crystal; space group; method; result
Sc2FeAl3; R-3m; r2SCAN; "intraband plasma frequency 4.22 eV; rms electron group velocity at EF 3.97 ×10⁵ m/s; ρ0λ product 11.8 ×10⁻¹⁶ Ω m²; minimum unscreened plasma frequency 4.01 eV; ωp,max 4.61 eV; ρλ along the most favorable axis 9.18 ×10⁻¹⁶ Ω m²"
CaPdAgSn; F-43m; r2SCAN; "intraband plasma frequency 5.81 eV; rms electron group velocity at EF 8.31 ×10⁵ m/s; ρ0λ product 12.8 ×10⁻¹⁶ Ω m²"
Ti2Ge; I4/mcm; r2SCAN; "intraband plasma frequency 3.35 eV; rms electron group velocity at EF 3.84 ×10⁵ m/s; ρ0λ product 18.2 ×10⁻¹⁶ Ω m²; minimum unscreened plasma frequency 2.68 eV; ωp,max 4.40 eV; ρλ along the most favorable axis 11.2 ×10⁻¹⁶ Ω m²"
NiRh2Ir2; Immm; r2SCAN; "intraband plasma frequency 6.46 eV; rms electron group velocity at EF 4.32 ×10⁵ m/s; ρ0λ product 5.62 ×10⁻¹⁶ Ω m²; minimum unscreened plasma frequency 5.31 eV; ωp,max 7.48 eV; ρλ along the most favorable axis 4.45 ×10⁻¹⁶ Ω m²"